Simulation summary

With r²SCAN, we obtain for Y<sub>8</sub>Pd<sub>2</sub>Pt in C2/m a 4d-projected local density of states at the Fermi level per eV per yttrium atom of 0.92, a 4d-projected local density of states at the Fermi level per eV per palladium atom of 0.16 and a 5d-projected local density of states at the Fermi level per eV per platinum atom of 0.22.
With r2SCAN+rVV10, we obtain for Sr<sub>2</sub>SnGeTe<sub>5</sub> in Cmc2<sub>1</sub> a 4d-projected local density of states at the Fermi level per eV per strontium atom of 0.029, a 5s-projected local density of states at the Fermi level per eV per tin atom of 0.17, a 5p-projected local density of states at the Fermi level per eV per tin atom of 0.042, a 4s-projected local density of states at the Fermi level per eV per germanium atom of 0.036, a 4p-projected local density of states at the Fermi level per eV per germanium atom of 0.056 and a 5s-projected local density of states at the Fermi level per eV per tellurium atom of 0.004.
With r²SCAN, we obtain for CuRh5Sc2B2 in P4/mbm a 3d-projected local density of states at the Fermi level per eV per scandium atom of 0.36, a 4d-projected local density of states at the Fermi level per eV per rhodium atom of 0.56, a 3d-projected local density of states at the Fermi level per eV per copper atom of 0.29 and a 2p-projected local density of states at the Fermi level per eV per boron atom of 0.23.
With r²SCAN, we obtain for Hf3Zr2Ge3 in P63/mcm a 5d-projected local density of states at the Fermi level per eV per hafnium atom of 0.50, a 4d-projected local density of states at the Fermi level per eV per zirconium atom of 0.67, a 4s-projected local density of states at the Fermi level per eV per germanium atom of 0.006 and a 4p-projected local density of states at the Fermi level per eV per germanium atom of 0.074.
Calculations on Sn<sub>3</sub>PSe<sub>2</sub> in I4/mmm with r2SCAN+rVV10 yield a 5s-projected local density of states at the Fermi level per eV per tin atom of 0.16, a 5p-projected local density of states at the Fermi level per eV per tin atom of 0.17, a 3p-projected local density of states at the Fermi level per eV per phosphorus atom of 0.50 and a 4p-projected local density of states at the Fermi level per eV per selenium atom of 0.22.
With r²SCAN, we obtain for Y<sub>4</sub>Co<sub>3</sub>Ni in Pmm2 a 4d-projected local density of states at the Fermi level per eV per yttrium atom of 0.38, a 3d-projected local density of states at the Fermi level per eV per cobalt atom of 0.34 and a 3d-projected local density of states at the Fermi level per eV per nickel atom of 0.27.
With r2SCAN+rVV10, we obtain for CsUZrTe<sub>5</sub> in Pmma a 6d-projected local density of states at the Fermi level per eV per uranium atom of 0.11, a 5f-projected local density of states at the Fermi level per eV per uranium atom of 1.15, a 4d-projected local density of states at the Fermi level per eV per zirconium atom of 0.23, a 5s-projected local density of states at the Fermi level per eV per tellurium atom of 0.007 and a 5p-projected local density of states at the Fermi level per eV per tellurium atom of 0.20.
Calculations on Ba<sub>5</sub>Au<sub>4</sub>In in P4/mmm with r²SCAN yield a 5d-projected local density of states at the Fermi level per eV per barium atom of 0.91, a 5d-projected local density of states at the Fermi level per eV per gold atom of 0.051, a 5s-projected local density of states at the Fermi level per eV per indium atom of 0.050 and a 5p-projected local density of states at the Fermi level per eV per indium atom of 1.02.
With r²SCAN, we obtain for MgAg<sub>4</sub>Au<sub>5</sub> in P4/mmm a 4d-projected local density of states at the Fermi level per eV per silver atom of 0.043 and a 5d-projected local density of states at the Fermi level per eV per gold atom of 0.068.
Calculations on SrPd<sub>2</sub>Sb<sub>2</sub> in P2<sub>1</sub>/m with r²SCAN yield a 4d-projected local density of states at the Fermi level per eV per strontium atom of 0.33, a 4d-projected local density of states at the Fermi level per eV per palladium atom of 0.27, a 5s-projected local density of states at the Fermi level per eV per antimony atom of 0.047 and a 5p-projected local density of states at the Fermi level per eV per antimony atom of 0.46.
Calculations on Ba2Cu4SnGe3 in P-4m2 with r²SCAN yield a 5d-projected local density of states at the Fermi level per eV per barium atom of 0.48, a 3d-projected local density of states at the Fermi level per eV per copper atom of 0.16, a 5s-projected local density of states at the Fermi level per eV per tin atom of 0.067, a 5p-projected local density of states at the Fermi level per eV per tin atom of 0.43, a 4s-projected local density of states at the Fermi level per eV per germanium atom of 0.044 and a 4p-projected local density of states at the Fermi level per eV per germanium atom of 0.62.
Calculations on TiMn<sub>2</sub>Co in F-43m with r²SCAN yield a 3d-projected local density of states at the Fermi level per eV per titanium atom of 0.56, a 3d-projected local density of states at the Fermi level per eV per manganese atom of 0.40 and a 3d-projected local density of states at the Fermi level per eV per cobalt atom of 0.22.